First-principles data

When Pd4In in C2/m, no. 12 is calculated with r²SCAN, the energy above hull is 48 meV/atom, the cohesive energy is 4.13 eV/atom, the states at Fermi level is 0.36 per eV per atom, the unenhanced Sommerfeld coefficient is 4.30 mJ/(mol K²) and the density is 11.29 g/cm³.
When MgTiSn4 in I4/mcm, no. 140 is calculated with r²SCAN, the energy above hull is 131 meV/atom, the cohesive energy is 3.30 eV/atom, the states at Fermi level is 0.61 per eV per atom, the unenhanced Sommerfeld coefficient is 8.58 mJ/(mol K²), the density is 6.34 g/cm³ and the formation energy with spin-orbit coupling is -0.059 eV/atom.
We ran r²SCAN on AuRhSe4 in C2/m, no. 12 and found that its energy above hull is 96 meV/atom, its cohesive energy is 3.41 eV/atom, its states at Fermi level is 0.10 per eV per atom, its unenhanced Sommerfeld coefficient is 1.44 mJ/(mol K²), its density is 8.02 g/cm³ and its formation energy with spin-orbit coupling is -0.250 eV/atom.
When Ta7Ru in I4/mmm, no. 139 is calculated with PBEsol+DMFT, the electronic heat capacity coefficient γ is 17.360 mJ/(mol K²).
When LaZn2Al2 in I4/mmm, no. 139 is calculated with r²SCAN, the energy above hull is 0.0 meV/atom, the cohesive energy is 3.32 eV/atom, the states at Fermi level is 0.30 per eV per atom, the unenhanced Sommerfeld coefficient is 3.50 mJ/(mol K²) and the density is 5.44 g/cm³.
When CeNi4Al in Cmmm, no. 65 is calculated with r²SCAN, the energy above hull is 0.0 meV/atom, the cohesive energy is 4.82 eV/atom, the states at Fermi level is 1.00 per eV per atom, the unenhanced Sommerfeld coefficient is 14.10 mJ/(mol K²) and the density is 7.92 g/cm³.
We ran PBEsol+DMFT on TaMo6 in R-3, no. 148 and found that its electronic heat capacity coefficient γ is 9.275 mJ/(mol K²).
When Rb3KTl2Cl6 in C2/m, no. 12 is calculated with r²SCAN+rVV10, the vibrational entropy (50 K) is 127 J/(mol K), the vibrational entropy (100 K) is 277 J/(mol K), the vibrational entropy (200 K) is 467 J/(mol K), the vibrational entropy (298 K) is 582 J/(mol K), the vibrational entropy (600 K) is 790 J/(mol K) and the vibrational entropy (1000 K) is 942 J/(mol K).
We ran r²SCAN+rVV10 on SrCaLa2Te4 in P2/m, no. 10 and found that its energy above hull is 46 meV/atom, its cohesive energy is 4.70 eV/atom, its states at Fermi level is 0.47 per eV per atom, its unenhanced Sommerfeld coefficient is 8.88 mJ/(mol K²), its density is 5.61 g/cm³ and its formation energy with spin-orbit coupling is -1.859 eV/atom.
When Ti5Ni4Ru in P4/mmm is calculated with r²SCAN, the energy above hull is 64 meV/atom, the cohesive energy is 5.26 eV/atom, the states at Fermi level is 1.08 per eV per atom, the unenhanced Sommerfeld coefficient is 25.6 mJ/(mol K²) and the density is 7.04 g/cm³.
We ran r²SCAN on HfVIr in Imma, no. 74 and found that its energy above hull is 0.0 meV/atom, its cohesive energy is 6.83 eV/atom, its states at Fermi level is 0.58 per eV per atom, its unenhanced Sommerfeld coefficient is 4.08 mJ/(mol K²), its density is 14.48 g/cm³ and its formation energy with spin-orbit coupling is -0.790 eV/atom.
When Na2PtS2 in Cmc21, no. 36 is calculated with r²SCAN, the vibrational entropy (50 K) is 17.0 J/(mol K), the vibrational entropy (100 K) is 53.5 J/(mol K), the vibrational entropy (200 K) is 117.0 J/(mol K), the vibrational entropy (298 K) is 161.0 J/(mol K), the vibrational entropy (600 K) is 244.5 J/(mol K) and the vibrational entropy (1000 K) is 307.5 J/(mol K).
We ran r²SCAN+rVV10 on AgScTe2 in P-3m1, no. 164 and found that its isochoric heat capacity (50 K) is 51.2 J/(mol K), its isochoric heat capacity (100 K) is 79.6 J/(mol K), its isochoric heat capacity (200 K) is 93.6 J/(mol K), its isochoric heat capacity (298 K) is 96.8 J/(mol K), its isochoric heat capacity (600 K) is 99.2 J/(mol K) and its isochoric heat capacity (1000 K) is 99.6 J/(mol K).
We ran PET-MAD, harmonic, at constant volume, on a structure that the potential relaxed and DFT didn't on Sc4As2S3 in Immm, no. 71 and found that its harmonic heat capacity at 298 K by a learned potential is 206.1 J/(mol K).
We ran r²SCAN+rVV10 on amorphous Ge27Si20Te53 (remark: a learned potential made the glass) and found that its vibrational entropy at 300 K is 4.99 k_B per atom and its zero-point energy is 28.0 meV/atom.
We ran PBEsol+DMFT at 600 K with a fixed double counting on CoAl2Si2 in C2/m, no. 12 and found that its magnetic ions' share of the states at the poorer edge of the gap by DMFT, taken as 0 if there is no gap or a wide band sets it is 0.00 % and its electronic heat capacity coefficient by DMFT is 3.5 mJ/(mol K²).